* NbTiCN (P4/mmm, no. 123): GGA-PBE unit-cell volume (4 atoms) 41.98 Å³
* TiFeTe (F4̄3m, no. 216): r2SCAN meta-GGA unit cell volume (Z = 4) 199.6 Å³
* Cu₂PbO₃ (Pmmn, no. 59): r2SCAN meta-GGA unit cell volume 174.3 Å³, number of atoms in the cell 12
* Cd₅Zn₃S₈ (Cm, no. 8): GGA-PBEsol volume of the conventional unit cell 722.3 Å³, number of atoms in the cell 32
* AgSbO₂ (C2/m, no. 12): GGA-PBEsol volume of the unit cell (16 atoms) 267.8 Å³
* wolframite nickel tungsten oxide: GGA-PBEsol unit-cell volume 125.1 Å³, number of atoms in the cell 12
* TiSnSr₂O₆ (P4/mmm, no. 123): GGA-PBEsol conventional cell volume 126.1 Å³, number of formula units Z 1, volume per atom 12.61 Å³
* PdPt₂Se₆ (P3̄1m, no. 162): HSE06+D3(BJ) unit cell volume 169.9 Å³, number of formula units Z 1
* SnGa₄Sb₂Se (I4̄2m, no. 121): optB86b-vdW unit cell volume (16 atoms) 454.4 Å³, volume per atom 28.40 Å³
* CoGe₇ (Pmn2₁, no. 31): r2SCAN meta-GGA unit-cell volume 2333 Å³, number of formula units Z 14
* Ti6AlPb (P-6m2): r2SCAN meta-GGA unit cell volume (Z = 1) 140.5 Å³, volume per atom 17.56 Å³
* FeRh3 (I4/mmm): r2SCAN meta-GGA cell volume 107.7 Å³, number of formula units Z 2
* Sn₂AuIrLa (P2₁/m, no. 11): r2SCAN meta-GGA cell volume (Z = 2) 231.5 Å³
* TaTi3O8 (Pmmm): r2SCAN meta-GGA unit-cell volume 130.2 Å³, number of formula units Z 1
* GeCrTe₃ (R3̄, no. 148): rev-vdW-DF2 conventional cell volume (hexagonal axes, Z = 6) 835.1 Å³
* LaSrSeS (R3m, no. 160): r2SCAN+rVV10 volume of the conventional unit cell (hexagonal axes) 329.6 Å³, number of atoms in the cell 12, volume per atom 27.47 Å³
* Ba3ScPt4 (P4/mmm): HSE06 hybrid DFT unit-cell volume 200.0 Å³, number of atoms in the cell 8
* TiGaAcSrO₆ (F4̄3m, no. 216): PBE0 volume of the unit cell (40 atoms) 480.0 Å³
* LiKF₂ (I4̄2d, no. 122): r2SCAN meta-GGA cell volume V 220.8 Å³, number of atoms in the cell 16
* Hf3Zn2In (P4/mmm): PET-OMat-S (machine-learned potential) unit-cell volume 115.7 Å³, number of formula units Z 1, volume per atom 19.28 Å³
* TiOs2Ge (Fm-3m): MACE-MPA-0 (machine-learned potential) cell volume (16 atoms) 228.7 Å³
* RbSnAlF6 (P1): AM05 unit cell volume (Z = 1) 146.2 Å³
* Ti₃HfC₂N₂ (Pmmm, no. 47): r2SCAN meta-GGA volume of the unit cell 83.48 Å³, number of atoms in the cell 8, volume per atom 10.43 Å³
* Se₂O (C2, no. 5): MACE-MPA-0+D3(BJ) (machine-learned potential) cell volume (Z = 2) 144.8 Å³
* CoNdSi₂ (Cmcm, no. 63): r2SCAN meta-GGA volume of the conventional unit cell (Z = 4) 273.8 Å³
* BeSiAsP (I212121): r2SCAN meta-GGA unit cell volume (16 atoms) 284.6 Å³, volume per atom 17.79 Å³
* Nb₃InO₉ (P2₁/c, no. 14): r2SCAN+rVV10 unit cell volume (52 atoms) 665.6 Å³, volume per atom 12.80 Å³
* IrRhCuGa (F-43m): HSE06 hybrid DFT volume of the unit cell 211.1 Å³, number of atoms in the cell 16
* half-Heusler HfCoSb (F-43m): rVV10 conventional cell volume 228.1 Å³, number of formula units Z 4, volume per atom 19.01 Å³
* CoCdLi₂N₂ (Cm, no. 8): SevenNet-l3i5 (machine-learned potential) unit cell volume (Z = 2) 139.6 Å³
* VZrSiGe (Pmm2, no. 25): DFT-LDA volume of the conventional unit cell 124.7 Å³, number of atoms in the cell 8
* MoZr₂Si₆ (C222, no. 21): GGA-PBEsol unit cell volume (18 atoms) 272.5 Å³